YAl2Si2 in P-3m1, #164 / r²SCAN / unit-cell volume 99.85 Å³ / number of formula units Z 1
Pt4Be3 in Im-3m / r²SCAN / unit-cell volume (Z = 2) 172.5 Å³
BaW3P3 in P6_3/m, #176 / r²SCAN / unit-cell volume 303.9 Å³ / number of atoms in the cell 14 / volume per atom 21.71 Å³
Hg2PI in R3m, #160 / PBE+D3(BJ) / unit-cell volume (hexagonal axes, Z = 3) 381.1 Å³ / volume per atom 31.76 Å³
Ti3MoSn2B4 in P-6m2, #187 / GGA-PBE / unit-cell volume (20 atoms) 258.2 Å³
ZnPb4S5 in R-3m, #166 / MACE-MPA-0 (machine-learned potential) / unit-cell volume (hexagonal axes, 30 atoms) 744.4 Å³
ordered NiSi0.5Ge0.5 in P4/mmm, #123 / LDA / unit-cell volume 46.22 Å³ / number of atoms in the cell 4
ordered AlAs0.75Sb0.25 in R3m, #160 / GFN1-xTB (tight binding) / unit-cell volume (hexagonal axes, 24 atoms) 541.5 Å³
SrGa2Te4 in Cccm, #66 / GGA-PBEsol / unit-cell volume (Z = 4) 894.7 Å³ / volume per atom 31.95 Å³
K2AmCl8 in C2/m, #12 / r2SCAN+rVV10 / unit-cell volume 691.9 Å³ / number of atoms in the cell 22 / volume per atom 31.45 Å³
Ba2SrNi2O5 in Immm, #71 / PBE+U / unit-cell volume (20 atoms) 322.0 Å³
LiMg2B in P-3m1, #164 / r²SCAN / unit-cell volume 135.7 Å³ / number of atoms in the cell 8 / volume per atom 16.96 Å³
cotunnite-type magnesium dihydride / r²SCAN / unit-cell volume (12 atoms) 96.90 Å³
Ba2AlSnTe5 in Cmc2_1, #36 / r2SCAN+rVV10 / unit-cell volume 1268 Å³ / number of formula units Z 4
4H-metallic silver / EAM (force field) / unit-cell volume 68.64 Å³ / number of atoms in the cell 4
Sc2Al3 in P4/m, #83 / HSE / unit-cell volume (10 atoms) 187.7 Å³
AcNbO4 in P2/c, #13 / r²SCAN / unit-cell volume (12 atoms) 177.1 Å³ / volume per atom 14.76 Å³
Ga3NAs2 in Imm2 / r²SCAN / unit-cell volume 219.6 Å³ / number of formula units Z 2
RbGdS2 in R-3m, #166 / r2SCAN+rVV10 / unit-cell volume (hexagonal axes, 12 atoms) 331.0 Å³
CaYbFeN2 in C2/m, #12 / r²SCAN / unit-cell volume (20 atoms) 300.2 Å³
LiGaGeSe4 in I-4, #82 / GGA-PBEsol / unit-cell volume 338.5 Å³ / number of formula units Z 2
YbOsPtB2 in C2/c / r²SCAN / unit-cell volume (Z = 4) 295.6 Å³
ordered Hf0.5Zr0.5S3 in Pm, #6 / rev-vdW-DF2 / unit-cell volume (8 atoms) 163.7 Å³
SnTe3 in P4/nmm / r2SCAN-L / unit-cell volume (8 atoms) 260.2 Å³